DFT results

Calculations on Fe$_{2}$MnMo$_{3}$W$_{3}$Nb$_{3}$ [Imm2] with PBEsol+DMFT yield a γ of 54.66 mJ/(mol K²).